Simulation summary

CsLi₂AsBr₆ in R-3, No. 148; PBEsol; volume: 33 Å³ per atom
BaSrAuGeSi₂ in Fmmm, No. 69; r2SCAN; field gradient Vzz (Si): 1.70 ×10²¹ V/m²
C₆H₆LaNO₈S in P-1, No. 2; r2SCAN+rVV10; electrons per atom (filled shells, La 4f): 0.2; band centre from the valence band top (filled shells, La 4f): -2.60 eV; electrons per atom (filled shells, C 2p): 2.7; band centre from the valence band top (filled shells, C 2p): -5.09 eV; electrons per atom (filled shells, O 2p): 4.8; band centre from the valence band top (filled shells, O 2p): -3.07 eV
ML GeS on a Re(10-10) electrode; r2SCAN+rVV10 with HSE06 band edges (remark: the sheet didn't stay whole; this method failed a lab check: a barrier's change between two contacts, against spectra); electron barrier: 0.756 eV; hole barrier: 1.643 eV
Mg₂NiPt in Fm-3m, No. 225; r2SCAN; sizes of spin moments (with spin-orbit coupling, Ni): 0.51 μB
Sr₃Mg₄Si₄ in I4/mmm, No. 139; r2SCAN; shear modulus: 39 GPa; Young's modulus: 92 GPa
Sc3Cu2Au in P-3m1; r2SCAN; formation energy: -0.5 eV per atom
Ca3Mg9Rh2 in Immm; r2SCAN; formation energy: -0.2 eV per atom
Ir₄Cu₃ in R3, No. 146, at 5 GPa; PBEsol (remark: without LO-TO splitting); highest zone-center phonon: 234 cm⁻¹
BiCuF₆(01-12) surface in R-3, No. 148, F termination above 2 F; r2SCAN; moment within spheres of topmost atoms (Cu): 1.19 μB
BiGaO3 in Pmc21; r2SCAN; vibrational free energy (50 K): 59 meV/atom; vibrational free energy (100 K): 56 meV/atom; vibrational free energy (200 K): 45 meV/atom; vibrational free energy (298 K): 25 meV/atom; vibrational free energy (600 K): -73 meV/atom; vibrational free energy (1000 K): -259 meV/atom
K₄La₃NpTe₈ in R-3m, No. 166; r2SCAN+rVV10; formation energy: -1.7 eV per atom